Computed values

Au<sub>3</sub>Cd<sub>2</sub> (No. 139), on the lattice of Au3Ag2 by DFT-r2SCAN -> lowest optical-branch frequency at the BZ center (negative for an imaginary mode) 44.15 cm⁻¹
Cu2CaGeTe4 (I-42m), -1.6% biaxial strain in the (100) plane by DFT-HSE06 -> calculated energy band gap 1.36 eV